Computed values

Within PBE, Tl (P6₃/mmc) is found to have a unit cell volume (2 atoms) of 62.11 Å³.